Simulation summary

[PBEsol] tetragonal Al2AsP (P-4m2): mean linear thermal expansion coefficient at 300 K = 3.387 10⁻⁶/K, mean Grüneisen parameter at 300 K = 0.492, heat capacity at constant pressure at 300 K = 85.68 J/(mol K), entropy at 298.15 K = 97.72 J/(mol K)
[PBEsol] Rh (Fm-3m): mean linear thermal expansion coefficient at 300 K = 7.689 10⁻⁶/K, mean Grüneisen parameter at 300 K = 2.293, heat capacity at constant pressure at 300 K = 24.68 J/(mol K), entropy at 298.15 K = 30.66 J/(mol K); vs measured: linear thermal expansion coefficient 8.3 10⁻⁶/K (fcc, 293 to 373 K), Grüneisen parameter 2.26, heat capacity 25.4 J/(mol K) (fcc, 273 K), standard entropy 31.8 J/(mol K) (fcc, 298 K)
[PET-OMAD-S (machine-learned potential)] fcc elemental lead (Pb): mean linear thermal expansion coefficient at 300 K = 31.51 10⁻⁶/K, mean Grüneisen parameter at 300 K = 2.680, heat capacity at constant pressure at 300 K = 26.73 J/(mol K), entropy at 298.15 K = 64.92 J/(mol K); vs measured: linear thermal expansion coefficient 29.4 10⁻⁶/K (fcc, room temperature or 0-100 C mean), Grüneisen parameter 2.78 (at normal volume (V/V0 = 1)), heat capacity 26.7 J/(mol K), standard entropy 64.81 J/(mol K) (cubic, 298 K)
[PET-OMAD-S (machine-learned potential)] cubic NbW3 (Fm-3m): mean linear thermal expansion coefficient at 300 K = 5.064 10⁻⁶/K, mean Grüneisen parameter at 300 K = 1.606, heat capacity at constant pressure at 300 K = 95.16 J/(mol K), entropy at 298.15 K = 130.76 J/(mol K)
[PBEsol] monoclinic ScAlN2 (C2/m): mean linear thermal expansion coefficient at 300 K = 5.992 10⁻⁶/K, mean Grüneisen parameter at 300 K = 1.307, heat capacity at constant pressure at 300 K = 70.24 J/(mol K), entropy at 298.15 K = 53.64 J/(mol K)
[PET-OMAD-S (machine-learned potential)] HfZr2B6 (R-3m): mean linear thermal expansion coefficient at 300 K = 5.567 10⁻⁶/K, mean Grüneisen parameter at 300 K = 1.360, heat capacity at constant pressure at 300 K = 150.84 J/(mol K), entropy at 298.15 K = 121.86 J/(mol K)
[PET-OMAD-S (machine-learned potential)] rock-salt lead sulphide (PbS), geometry optimized from Pmmn: mean linear thermal expansion coefficient at 300 K = 22.67 10⁻⁶/K, mean Grüneisen parameter at 300 K = 2.313, heat capacity at constant pressure at 300 K = 50.74 J/(mol K), entropy at 298.15 K = 92.52 J/(mol K); vs measured: linear thermal expansion coefficient 20.3 10⁻⁶/K (300 K), Grüneisen parameter 1.94 (derived from expansion, compressibility and heat capacity), heat capacity 49.4 J/(mol K), standard entropy 91.3 J/(mol K) (cubic, 298 K)
[PBEsol] tetragonal In2SbP (P-4m2): mean linear thermal expansion coefficient at 300 K = 5.166 10⁻⁶/K, mean Grüneisen parameter at 300 K = 0.619, heat capacity at constant pressure at 300 K = 94.36 J/(mol K), entropy at 298.15 K = 154.64 J/(mol K)
[PBEsol] rock-salt strontium monoselenide (SrSe) (Fm-3m): mean linear thermal expansion coefficient at 300 K = 14.44 10⁻⁶/K, mean Grüneisen parameter at 300 K = 1.457, heat capacity at constant pressure at 300 K = 49.42 J/(mol K), entropy at 298.15 K = 81.20 J/(mol K)
[PBEsol] MgAgAs (F-43m): mean linear thermal expansion coefficient at 300 K = 18.35 10⁻⁶/K, mean Grüneisen parameter at 300 K = 2.076, heat capacity at constant pressure at 300 K = 74.01 J/(mol K), entropy at 298.15 K = 117.48 J/(mol K)
[PET-OMAD-S (machine-learned potential)] tetragonal strontium hydride bromide (SrHBr) (P4/nmm): mean linear thermal expansion coefficient at 300 K = 23.23 10⁻⁶/K, mean Grüneisen parameter at 300 K = 1.637, heat capacity at constant pressure at 300 K = 58.20 J/(mol K), entropy at 298.15 K = 90.30 J/(mol K)
[PBEsol] orthorhombic hafnium trialuminide (HfAl3) (Fmmm): mean linear thermal expansion coefficient at 300 K = 10.06 10⁻⁶/K, mean Grüneisen parameter at 300 K = 1.530, heat capacity at constant pressure at 300 K = 92.00 J/(mol K), entropy at 298.15 K = 106.64 J/(mol K)
[PBEsol] AlB2-type MgB2 (P6/mmm): mean linear thermal expansion coefficient at 300 K = 8.085 10⁻⁶/K, mean Grüneisen parameter at 300 K = 1.258, heat capacity at constant pressure at 300 K = 49.20 J/(mol K), entropy at 298.15 K = 33.87 J/(mol K); vs measured: linear thermal expansion coefficient 8.1 10⁻⁶/K, heat capacity 11.43 cal/(mol K) (293 K), standard entropy 8.6 cal/(mol K) (298 K)
[PBEsol] rock-salt baria (BaO), P = 1.5 GPa: mean linear thermal expansion coefficient at 300 K = 12.44 10⁻⁶/K, mean Grüneisen parameter at 300 K = 1.653, heat capacity at constant pressure at 300 K = 47.84 J/(mol K), entropy at 298.15 K = 72.18 J/(mol K); vs measured: BaO (Fm-3m) at ambient pressure: Grüneisen parameter 1.56, heat capacity 47.3 J/(mol K) (298.15 K), standard entropy 70.2 J/(mol K) (298 K); BaO (cubic, Fm-3m) at ambient pressure: linear thermal expansion coefficient 17.8 10⁻⁶/K
[PBE] Li (Fm-3m): mean linear thermal expansion coefficient at 300 K = 39.61 10⁻⁶/K, mean Grüneisen parameter at 300 K = 0.868, heat capacity at constant pressure at 300 K = 23.64 J/(mol K), entropy at 298.15 K = 26.59 J/(mol K); vs measured: Li (Im-3m): Grüneisen parameter 0.81, heat capacity 24.7 J/(mol K); Li (bcc, Im-3m): linear thermal expansion coefficient 45 10⁻⁶/K (295 K), standard entropy 29.12 J/(mol K) (298 K)
[PBEsol] rock-salt TiN (Fm-3m): mean linear thermal expansion coefficient at 300 K = 6.523 10⁻⁶/K, mean Grüneisen parameter at 300 K = 1.784, heat capacity at constant pressure at 300 K = 37.22 J/(mol K), entropy at 298.15 K = 29.38 J/(mol K); vs measured: linear thermal expansion coefficient 9.4 10⁻⁶/K (B1-NaCl), heat capacity 37.22 J/(mol K) (300 K), standard entropy 30.3 J/(mol K) (from free-energy function at 298.15 K)